Computed values

crystal; symmetry; theory; result
orthorhombic BeNbH; Cmcm; DFT (r2SCAN); "unit cell volume (12 atoms) 111.6 Å³; volume per atom 9.300 Å³"
Sr2TiTaO6; P21/c; r²SCAN+U; unit cell volume (20 atoms) 254.4 Å³
trigonal Ta2SrBa3O9; P-3m1; DFT (PBEsol); "unit cell volume (15 atoms) 231.3 Å³; volume per atom 15.42 Å³"
monoclinic As4Te3S3; Cm; rev-vdW-DF2; "unit cell volume 500.5 Å³; number of formula units Z 2; volume per atom 25.02 Å³"